Simulation summary

At the r2SCAN level, VFeRuZn intermetallic (F-43m, No. 216) shows a magnetic moment per atom of 0.0 μB per atom.
According to r2SCAN, CuMn4PaS8 (R3m) has a magnetic moment per atom of 0.6 μB per atom.